According to PBEsol, orthorhombic Sc$_2$CdGa (Immm, orthorhombic) has a unit cell volume (8 atoms) of 157.0 Å³ and a volume per atom of 19.62 Å³.